formula; symmetry; case; theory; remark; electron effective mass m* [m_e]
Ba3MoO6; P2_1/c; -; r²SCAN; -; 0.98
TiSnPtS6; R3; 2D sheet, 1 layer; DFT-LDA; -; 0.87
triclinic silver dimolybdate; -; -1% biaxial strain in the (100) plane; HSE; -; 3.52
Sr2BN2Cl; R-3m; -; DFT-LDA; -; 0.40
ScNiAs; F-43m; -; EV93; doubtful; 1.08
FeV3O8; Cm; -; r²SCAN+U; -; 36.00
Rb2TlPuO6; I4/mmm; -; r²SCAN; -; 1.90
SbInSe3; P2_1/m; -; r²SCAN-L; -; 0.21
Na2LiAg3C6; R32; -; BEEF-vdW; -; 0.47
ScAlN2; R3m; at 4 GPa; GGA-PBEsol; doubtful: the result may have an error that comes from the set-up or the analysis; 1.76
K2RbPS4; I-42m; -; GGA-PBEsol; -; 0.81
Zn2WO4; C2/c; -; r²SCAN+U; -; 0.95